First-principles data

LaCu4Zn [F-43m]; r²SCAN; ε″ (interband, 0.5 eV): 33; ε″ (interband, 0.75 eV): 36; ε″ (interband, 1 eV): 33; ε″ (interband, 1.25 eV): 33; ε″ (interband, 1.5 eV): 27; ε″ (interband, 2 eV): 28
Mn2Sn3O8 [C2/m]; r2SCAN+U; mean Mn spin magnetic moment including the spin polarization it induces: 5 Bohr magnetons
α-aluminium oxide, complex of La at the Al position and Si at the Al position; HSE06 (remark: some electrons of La_Al–Si_Al(-3) may be the host's own; some electrons of Si_Al(-3) may be the host's own); complex binding energy for La_Al (q = 0) + Si_Al (q = -3) → (La_Al–Si_Al) (q = -3) (energy released on pairing): 1.15 eV
ordered CuIn0.5Al0.5SSe [P1], at 3 GPa; PBEsol; average electron effective mass: 0.11 mₑ